| Crystal | Space group | Case | Method | Remark | Computed band gap [eV] | experiment |
|---|---|---|---|---|---|---|
| Fe1 Ir1 Pt2 | Pmmm, No. 47 | - | LDA | not the ground state | 0.00 | - |
| VCu5Al2 | P4/mmm | - | r2SCAN | - | 0.00 | - |
| CsNbRb<sub>2</sub>Se<sub>3</sub>Te | No. 8 | - | MS0 | - | 2.16 | - |
| IrO<sub>6</sub>RbSb | No. 149 | - | PBEsol | - | 0.00 | - |
| AlCdLiS<sub>3</sub> | No. 8 | - | r2SCAN | - | 2.84 | - |
| AlBr<sub>6</sub>Sc | No. 225 | on the lattice of ScGaBr6 | MS2 | - | 1.88 | - |
| BaIPb | No. 166 | - | HSE06 | - | 0.00 | - |
| Ag<sub>2</sub>CdGeSe<sub>3</sub>Te | No. 8 | - | r2SCAN | - | 0.17 | - |
| CGeSn<sub>6</sub> | No. 156 | +1.2% biaxial strain in the (0001) plane | HSE06 | - | 0.00 | - |
| Br<sub>8</sub>Ga<sub>2</sub>KLi | No. 148 | - | r2SCAN+rVV10 | - | 4.05 | - |
| As<sub>2</sub>Ni<sub>5</sub>O<sub>12</sub> | No. 5 | - | HSE06 | - | 1.23 | - |
| C<sub>4</sub>F<sub>6</sub> | No. 166 | at 3 GPa | HSE06+D3 | - | 7.51 | - |
| S<sub>3</sub>Se<sub>3</sub>Sn<sub>2</sub>Ti | No. 146 | +1% uniaxial strain along [11-20] | HSE06+D3 | - | 0.72 | - |
| CaPbSSn<sub>2</sub>Te<sub>3</sub> | No. 12 | - | HSE06 | - | 0.52 | - |
| Li2ZnSnSe4 | Pc | - | HSE06 | - | 2.61 | band gap 2.0 eV (monoclinic) |
| NbTaTl<sub>2</sub>Zn<sub>4</sub> | No. 123 | +0.5% biaxial strain in the (110) plane | WC | - | 0.00 | - |